crystal  space group  method  result
B2 rhodium aluminide  Pm3̄m, #221  DFT (PBE)  unit cell volume 27.16 Å³; number of atoms in the cell 2; volume per atom 13.58 Å³
Ho2CdGe2  P4/mbm  r2SCAN meta-GGA  unit-cell volume 218.1 Å³; number of atoms in the cell 10